Calculated properties

hexagonal VSe (space group No. 194) by HSE06 hybrid DFT (remark: with a line 85% as strong at 212 cm⁻¹) → ν (strongest IR line, HSE06) 260 cm⁻¹